[r2SCAN+rVV10] C₄H₈Br₂N₄ in P2₁/c: electrons per atom (filled shells, C 2p) = 2.7, band centre from the valence band top (filled shells, C 2p) = -5.84 eV, electrons per atom (filled shells, H 1s) = 0.6, band centre from the valence band top (filled shells, H 1s) = -6.49 eV, electrons per atom (filled shells, N 2p) = 3.3, band centre from the valence band top (filled shells, N 2p) = -5.61 eV
[r2SCAN+D4] LiI₂ in Cm: volume = 33.0 Å³ per atom
[r2SCAN] PtAg₂Zn₆ in C2/c: field gradient Vzz (Ag) = -3.24 ×10²¹ V/m², field gradient's asymmetry (Ag) = 0.35
[r2SCAN] TbYSe₂ in R-3m: bulk modulus = 86 GPa